First-principles data

We ran DFT-r2SCAN on NbVWMo [F-43m] and found that its occupation n_4d per Mo atom is 5.3 and its EF-referenced center of mass of the occupied Mo 4d partial DOS is -2.25 eV.
When CaAu2GaAl [P4/nmm] is calculated with DFT-r2SCAN, the occupation n_5d per Au atom is 9.6, the EF-referenced center of mass of the occupied Au 5d partial DOS is -5.34 eV, the occupation n_4s per Ga atom is 1.5, the EF-referenced center of mass of the occupied Ga 4s partial DOS is -6.56 eV, the occupation n_4p per Ga atom is 2.7 and the EF-referenced center of mass of the occupied Ga 4p partial DOS is -3.11 eV.
We ran r2SCAN+rVV10 on PbC10N2H8Br2 [C2/m, #12] and found that its occupation n_2p per N atom is 3.6, its band center ε_2p − E_VBM of occupied N states is -4.48 eV, its occupation n_1s per H atom is 0.7, its band center ε_1s − E_VBM of occupied H states is -6.22 eV, its occupation n_6s per Pb atom is 2.0 and its band center ε_6s − E_VBM of occupied Pb states is -6.02 eV.
We ran DFT-r2SCAN on Mg2Ag3Zn [Cmmm, #65] and found that its occupation n_4d per Ag atom is 9.9, its EF-referenced center of mass of the occupied Ag 4d partial DOS is -5.39 eV, its occupation n_3d per Zn atom is 10 and its EF-referenced center of mass of the occupied Zn 3d partial DOS is -7.71 eV.
We ran DFT-r2SCAN on TaPd2Cu2 [C2/m] and found that its occupation n_5d per Ta atom is 4.0, its EF-referenced center of mass of the occupied Ta 5d partial DOS is -3.09 eV, its occupation n_4d per Pd atom is 9.2, its EF-referenced center of mass of the occupied Pd 4d partial DOS is -3.70 eV, its occupation n_3d per Cu atom is 9.7 and its EF-referenced center of mass of the occupied Cu 3d partial DOS is -3.11 eV.
We ran DFT-r2SCAN on La3Rh2Sn4 [C2/m, #12] and found that its occupation n_5d per La atom is 2.1, its EF-referenced center of mass of the occupied La 5d partial DOS is -2.08 eV, its occupation n_4f per La atom is 0.2, its EF-referenced center of mass of the occupied La 4f partial DOS is -1.53 eV, its occupation n_4d per Rh atom is 8.4 and its EF-referenced center of mass of the occupied Rh 4d partial DOS is -2.36 eV.
When Dy2Ni3B6 [Cmmm, #65] is calculated with DFT-r2SCAN, the occupation n_5d per Dy atom is 2.1, the EF-referenced center of mass of the occupied Dy 5d partial DOS is -3.79 eV, the occupation n_3d per Ni atom is 8.7, the EF-referenced center of mass of the occupied Ni 3d partial DOS is -2.62 eV, the occupation n_2p per B atom is 2.6 and the EF-referenced center of mass of the occupied B 2p partial DOS is -4.23 eV.
We ran DFT-r2SCAN on TiW4B6 [Cmmm] and found that its occupation n_3d per Ti atom is 2.9, its EF-referenced center of mass of the occupied Ti 3d partial DOS is -3.49 eV, its occupation n_5d per W atom is 4.9, its EF-referenced center of mass of the occupied W 5d partial DOS is -4.30 eV, its occupation n_2p per B atom is 2.6 and its EF-referenced center of mass of the occupied B 2p partial DOS is -5.99 eV.
When La2TaNbN5 [Cmc21, #36] is calculated with DFT-r2SCAN, the occupation n_4d per Nb atom is 3.0, the EF-referenced center of mass of the occupied Nb 4d partial DOS is -4.98 eV, the occupation n_2p per N atom is 4.0 and the EF-referenced center of mass of the occupied N 2p partial DOS is -4.14 eV.
We ran DFT-r2SCAN on Co3Zn2Ga2 [R-3m, #166] and found that its occupation n_3d per Co atom is 8.0, its EF-referenced center of mass of the occupied Co 3d partial DOS is -1.59 eV, its occupation n_3d per Zn atom is 10, its EF-referenced center of mass of the occupied Zn 3d partial DOS is -7.15 eV, its occupation n_4s per Ga atom is 1.3 and its EF-referenced center of mass of the occupied Ga 4s partial DOS is -7.09 eV.
We ran DFT-r2SCAN on La2GeO2S3 [Pnma, #62] and found that its occupation n_5d per La atom is 1.3, its band center ε_5d − E_VBM of occupied La states is -2.31 eV, its occupation n_4f per La atom is 0.2, its band center ε_4f − E_VBM of occupied La states is -1.44 eV, its occupation n_4s per Ge atom is 1.2 and its band center ε_4s − E_VBM of occupied Ge states is -9.78 eV.
When fcc copper is calculated with DFT-r2SCAN, the occupation n_3d per Cu atom is 9.8 and the EF-referenced center of mass of the occupied Cu 3d partial DOS is -3.04 eV.
We ran r2SCAN+rVV10 on K2Ag2CaCl6 [C2/m, #12] and found that its occupation n_3p per K atom is 6.0, its band center ε_3p − E_VBM of occupied K states is -12.16 eV, its occupation n_4d per Ag atom is 9.9, its band center ε_4d − E_VBM of occupied Ag states is -1.94 eV, its occupation n_3p per Cl atom is 5.7 and its band center ε_3p − E_VBM of occupied Cl states is -2.09 eV.
We ran DFT-r2SCAN on dichromium carbide [Pnnm, #58] and found that its occupation n_3d per Cr atom is 5.0, its EF-referenced center of mass of the occupied Cr 3d partial DOS is -2.69 eV, its occupation n_2p per C atom is 3.4 and its EF-referenced center of mass of the occupied C 2p partial DOS is -4.90 eV.
We ran DFT-r2SCAN on β-tantalum hemihydride and found that its occupation n_5d per Ta atom is 4.0, its EF-referenced center of mass of the occupied Ta 5d partial DOS is -1.96 eV, its occupation n_1s per H atom is 1.1 and its EF-referenced center of mass of the occupied H 1s partial DOS is -7.21 eV.
We ran DFT-r2SCAN on Pd6Au5Al [Cmmm] and found that its occupation n_4d per Pd atom is 9.4, its EF-referenced center of mass of the occupied Pd 4d partial DOS is -2.38 eV, its occupation n_5d per Au atom is 9.7, its EF-referenced center of mass of the occupied Au 5d partial DOS is -3.94 eV, its occupation n_3p per Al atom is 2.0 and its EF-referenced center of mass of the occupied Al 3p partial DOS is -4.04 eV.
We ran DFT-r2SCAN on LaRh3Pt2 [P6/mmm, #191] and found that its occupation n_5d per La atom is 2.1, its EF-referenced center of mass of the occupied La 5d partial DOS is -2.76 eV, its occupation n_4f per La atom is 0.2, its EF-referenced center of mass of the occupied La 4f partial DOS is -1.94 eV, its occupation n_4d per Rh atom is 8.2 and its EF-referenced center of mass of the occupied Rh 4d partial DOS is -2.36 eV.
We ran DFT-r2SCAN on Ag8ZnGa2 [C2/m, #12] and found that its occupation n_4d per Ag atom is 9.8, its EF-referenced center of mass of the occupied Ag 4d partial DOS is -5.12 eV, its occupation n_3d per Zn atom is 10, its EF-referenced center of mass of the occupied Zn 3d partial DOS is -7.71 eV, its occupation n_4s per Ga atom is 1.4 and its EF-referenced center of mass of the occupied Ga 4s partial DOS is -6.33 eV.
When La3Ag4Zn4 [Immm] is calculated with DFT-r2SCAN, the occupation n_5d per La atom is 2.5, the EF-referenced center of mass of the occupied La 5d partial DOS is -1.93 eV, the occupation n_4f per La atom is 0.2, the EF-referenced center of mass of the occupied La 4f partial DOS is -1.42 eV, the occupation n_4d per Ag atom is 9.8 and the EF-referenced center of mass of the occupied Ag 4d partial DOS is -5.14 eV.
When C15H12N2O2S [P21, #4] is calculated with r2SCAN+rVV10, the occupation n_2p per C atom is 2.7, the band center ε_2p − E_VBM of occupied C states is -5.24 eV, the occupation n_1s per H atom is 0.7, the band center ε_1s − E_VBM of occupied H states is -5.98 eV, the occupation n_2p per O atom is 4.4 and the band center ε_2p − E_VBM of occupied O states is -3.97 eV.
We ran DFT-r2SCAN on Sr2Pd3AgIn4 [P-4m2, #115] and found that its occupation n_4d per Pd atom is 9.4, its EF-referenced center of mass of the occupied Pd 4d partial DOS is -3.00 eV, its occupation n_4d per Ag atom is 9.8, its EF-referenced center of mass of the occupied Ag 4d partial DOS is -5.29 eV, its occupation n_5s per In atom is 1.3 and its EF-referenced center of mass of the occupied In 5s partial DOS is -5.63 eV.
When Nb2Mn3Pt [P63/mmc, #194] is calculated with DFT-r2SCAN, the occupation n_4d per Nb atom is 4.4, the EF-referenced center of mass of the occupied Nb 4d partial DOS is -1.98 eV, the occupation n_3d per Mn atom is 5.6, the EF-referenced center of mass of the occupied Mn 3d partial DOS is -2.97 eV, the occupation n_5d per Pt atom is 8.8 and the EF-referenced center of mass of the occupied Pt 5d partial DOS is -4.50 eV.
When ZrNiRuGa [F-43m] is calculated with DFT-r2SCAN, the occupation n_4d per Zr atom is 3.0, the EF-referenced center of mass of the occupied Zr 4d partial DOS is -3.05 eV, the occupation n_3d per Ni atom is 8.8, the EF-referenced center of mass of the occupied Ni 3d partial DOS is -2.56 eV, the occupation n_4d per Ru atom is 7.5 and the EF-referenced center of mass of the occupied Ru 4d partial DOS is -2.53 eV.
We ran DFT-r2SCAN on SrCu2Au4 [I4/mmm, #139] and found that its occupation n_3d per Cu atom is 9.8, its EF-referenced center of mass of the occupied Cu 3d partial DOS is -2.35 eV, its occupation n_5d per Au atom is 9.8 and its EF-referenced center of mass of the occupied Au 5d partial DOS is -4.55 eV.